Computed values

At the DFT-r2SCAN level, Al4CO4 (Cmc21) shows a highest LO frequency of the IR-active modes of 954 cm-1. At the r²SCAN+D4 level, TiP-type MoC shows a lattice parameter a of 3.009 Å and a cell length c of 10.591 Å. When it is measured, a = 2.932, c = 10.97 Å (γ', TiAs type, 298 K). According to r²SCAN+rVV10, P63/mmc Nb2AlC(0001) on Fm-3m Co2MnSi(111) has a work of separation per unit area of 4.91 J/m2, a shortest film–substrate distance of 2.28 Å and a work function difference (film minus the substrate) of 1.03 eV. According to r²SCAN+rVV10 shifted to the HSE06 gap, Pb3As2Te6 (R-3m, no. 166) has a long-wavelength limit of the optical refractive index n∞ of 6.26, a high-frequency dielectric constant of 39.2, a n at 589 nm of 4.70, a Δn (long-wavelength limit) of 0.233, a birefringence Δn at 589 nm of 0.533 and an absorption threshold for vertical transitions at α = 1 μm⁻¹ of 0.62 eV. At the DFT-r2SCAN level, Fe6RhSi (P4/mmm, no. 123) shows an occupation n_3d per Fe atom of 6.7, an iron 3d band centre (filled states only, Fermi level at zero) of -2.75 eV, an occupation n_4d per Rh atom of 8.3, a rhodium 4d band centre (filled states only, Fermi level at zero) of -3.39 eV, an occupation n_3p per Si atom of 3.3 and a silicon 3p band centre (filled states only, Fermi level at zero) of -4.63 eV. At the r²SCAN+rVV10 level, VNbC2 (Pmm2) shows a calculated bandgap of 0.0 eV. At the r²SCAN+rVV10 level, Ag16Hg7Sn8TaSe32 (Cm) shows a calculated density of 6.40 g/cm³, an energy relative to competing phases of 52 meV per atom, a cohesive energy Ec of 3.05 eV/atom and a density of states at the Fermi energy of 0.00 per eV per atom. According to DFT-r2SCAN, YbAu3Ga7 (R-3c) has a calculated band gap with SOC of 0.00 eV. At the r²SCAN with HSE06 band edges level, an Al(Zn) center in SrZnSn(PO4)2 (P-1, no. 2) shows a PL band width W(300 K) for hole capture by the 0 state of 0.73 eV. At the r²SCAN+rVV10 level, W3MoTe2Se6 (P-6m2, no. 187) (remark: without LO-TO splitting) shows an ω_max(Γ) of 349 cm-1. At the r²SCAN+DMFT at 600 K with a fixed double counting, paramagnetic level, Ti8ReFe7 (Pm-3m) (double counting: fixed, bands: r2scan, kelvin: 600) shows an energy gap from paramagnetic DMFT of 0.0 eV, a ratio of the DMFT effective mass to the band mass of 1.15, a Sommerfeld constant per formula unit calculated within DMFT of 10.8 mJ/(mol K²), a largest long-lived local moment of the paramagnet along a single axis from dynamical mean-field theory of 0.06 Bohr magnetons and a maximum root-mean-square z component of the instantaneous local moment in DMFT of 1.59 Bohr magnetons. According to r²SCAN+rVV10 with HSE06 band edges, a Co(Ga) center in Ga2TeS2 (Cc, no. 9) (site at 0 0.07 0, multiplicity 4, Wyckoff letter a) has a PL FWHM (300 K, electron capture, initial charge 0) of 0.26 eV. At the DFT-r2SCAN level, AgSbF4 (I41md) shows a slope of Eg versus pressure of -89.9 meV/GPa, a calculated bandgap volume deformation potential αV of 2.93 eV, a calculated rate of change of the minimum vertical gap with the natural logarithm of volume of 1.79 eV and a bulk modulus −V(∂P/∂V) of 32.6 GPa. At the DFT-r2SCAN level, Mo2Nb2CN3 (Pmm2) shows an electron-phonon mass enhancement parameter λ of 0.232 and a mean free path of electrons at 300 K of 11.58 nm. According to r²SCAN+rVV10, InSiSe3 (C2/m, no. 12) has a B0 of 26 GPa. According to r²SCAN + spin-orbit coupling, valence-band holes in Ag2BeGeSe4 (I-4, no. 82) (remark: The undoped crystal's own electrons and holes change the coefficient by 10 μV/K or more up to 10¹⁸ per cm³ at 900 K, and the second set's often at heavier doping and lower temperature too. Those values hang on the gap, and on giving electrons and holes the same relaxation time. r2SCAN usually makes a gap too narrow. HSE06 gives these bands a gap of 1.63 eV) has a Seebeck coefficient (1e+18 cm⁻³ doping, 900 K) of 719 μV/K, a Seebeck coefficient (1e+19 cm⁻³ doping, 900 K) of 556 μV/K, a Seebeck coefficient (1e+20 cm⁻³ doping, 900 K) of 362 μV/K and a Seebeck coefficient (1e+21 cm⁻³ doping, 900 K) of 181 μV/K. At the AFQMC on cohesion (against r²SCAN) level, AgMg2InTe4 (I-42m, no. 121) shows a ΔE_coh (AFQMC − DFT) of 0.04 eV/atom. At the r²SCAN+rVV10 level, NiCoS4 (P2/m) shows an imaginary part of the dielectric constant due to interband transitions at 0.5 eV of 21, an imaginary part of the dielectric constant due to interband transitions at 0.75 eV of 25, an imaginary part of the dielectric constant due to interband transitions at 1 eV of 25, an imaginary part of the dielectric constant due to interband transitions at 1.25 eV of 26, an imaginary part of the dielectric constant due to interband transitions at 1.5 eV of 23 and an imaginary part of the dielectric constant due to interband transitions at 2 eV of 21. At the DFT-r2SCAN level, Ni8Al (I4/mmm) shows an imaginary part of the dielectric constant due to interband transitions at 3 eV of 11 and an imaginary part of the dielectric constant due to interband transitions at 5 eV of 5.2. At the DFT-r2SCAN level, Sr2AgN (Cmcm, no. 63) shows a shortest Sr–N distance of 2.56 Å and an Ag–Ag nearest-neighbor distance of 2.96 Å. At the DFT-r2SCAN level, MnNi9Ga2 (P4/mmm, no. 123) shows a shortest Ni–Ga distance of 2.50 Å, a Ni–Ni nearest-neighbor distance of 2.50 Å and a shortest Mn–Ni distance of 2.51 Å. According to r²SCAN+rVV10, Rb3Sb2OCl10 (I4/mmm, no. 139) has an electric field gradient (EFG) Vzz at antimony nuclei of -4.67 ×10²¹ V/m², an asymmetry parameter of the electric field gradient at Sb of 0.00, a modulus of the antimony nuclear quadrupole coupling e²Qq/h of 61.3 MHz, a highest nuclear quadrupole resonance frequency of antimony of 18.4 MHz, an electric field gradient (EFG) Vzz at oxygen nuclei of 18.3 ×10²¹ V/m² and an asymmetry parameter of the electric field gradient at O of 0.00. According to DFT-r2SCAN, LaPd2Sn2 (P4/nmm, no. 129) has a mean Bader atomic volume of lanthanum of 23.6 Å3, a mean Bader atomic volume of palladium of 22.6 Å3 and a mean Bader atomic volume of tin of 22.6 Å3. According to MS0, LaPt2P (Cmmm) has a formation enthalpy of -1.1 eV/atom. At the PBEsol+DMFT at 600 K level, Dy2V2O7 (Fd-3m) (remark: 4f levels left out) shows a DMFT magnetic-ion character of the band-edge states (lesser of the two edge values, 0 if there is no gap or a broad band defines it) of 84 %. According to HSE06 + spin-orbit coupling, electrons in MgZn3Te4 (I-42m) has a Seebeck coefficient (1e+18 cm⁻³ doping, 300 K) of -247 μV/K, a Seebeck coefficient (1e+19 cm⁻³ doping, 300 K) of -90 μV/K and a Seebeck coefficient (1e+20 cm⁻³ doping, 300 K) of -53 μV/K. At the r²SCAN+rVV10 level, BaBi4O6Br2 (I4/mmm, no. 139) shows an electric field gradient (EFG) Vzz at barium nuclei of -27.6 ×10²¹ V/m², an asymmetry parameter of the electric field gradient at Ba of 0.00, a modulus of the barium nuclear quadrupole coupling e²Qq/h of 158 MHz, a highest nuclear quadrupole resonance frequency of barium of 78.9 MHz, an electric field gradient (EFG) Vzz at bromine nuclei of -6.18 ×10²¹ V/m² and an asymmetry parameter of the electric field gradient at Br of 0.00. According to r²SCAN+rVV10, Cs3LaPu2Te6 (C2/m) has a formation enthalpy of -1.6 eV/atom. At the r²SCAN+rVV10 level, FrRbAs3 (Fmmm, no. 69) shows an electric field gradient (EFG) Vzz at francium nuclei of 14.8 ×10²¹ V/m², an asymmetry parameter of the electric field gradient at Fr of 0.47, an electric field gradient (EFG) Vzz at rubidium nuclei of 3.18 ×10²¹ V/m², an asymmetry parameter of the electric field gradient at Rb of 0.02, a modulus of the rubidium nuclear quadrupole coupling e²Qq/h of 10.3 MHz and a highest nuclear quadrupole resonance frequency of rubidium of 5.14 MHz. According to DFT-r2SCAN, TiSi2N4 (Pnma) has a calculated density of 3.26 g/cm³, an energy relative to competing phases of 96 meV per atom and a cohesive energy Ec of 6.07 eV/atom. At the DFT-HSE06 level, the (Mg(Ti)–H(i)) defect complex in anatase (TiO2) (remark: the host may rearrange around Mg_Ti–H_i(+1)) shows a total magnetic moment in charge state +1 of 0 Bohr magnetons. At the DFT-HSE06 level, the (01-12) face of Ti2FeNiSb2 (R3m, no. 160) (2 Ti termination above FeNi, from the bulk band edges) shows a surface EA of 2.8 eV.